DFT results

Ba<sub>3</sub>CaFe<sub>2</sub>O<sub>9</sub> (P6<sub>3</sub>/mmc) (at 300 K) was studied in r2SCAN+U, where its percentage ratio of third-order to harmonic forces under classical thermal sampling equals 15, its four-phonon percentage of the total scattering rate of heat-carrying phonons equals 10 and its off-diagonal contribution to lattice thermal conductivity in percent equals 14. Within r2SCAN+rVV10, RbNpSnTe<sub>3</sub> (P2<sub>1</sub>/m) is found to have a m*<sub>DOS</sub> (electrons) of 0.84 m₀, an effective density of states for electrons at T = 300 K of 1.9e+19 cm⁻³, a separation between the lowest conduction band and the next one of the same spin of 0.36 eV, an energy of the opposite-spin conduction band minimum above the CBM of 0.01 eV, a hole effective mass of 0.80 m₀ and an effective hole mass for density of states calculations of 2.7 m₀. Within r2SCAN+rVV10, TaSi<sub>2</sub>(10-10) [P6<sub>4</sub>22] grown on Nb<sub>2</sub>O<sub>5</sub>(001) [C2/c] is found to have a shortest nearest-neighbour distance across the interface of 1.74 Å and a dipole-induced potential shift at the interface of -1.27 eV. Within DFT-r2SCAN, Y<sub>2</sub>Sc<sub>2</sub>O (P4/mmm) is found to have a hyperbolic bandwidth of 0.00 eV and an average interband dielectric loss factor ε″ over the 800–2500 nm band of 27.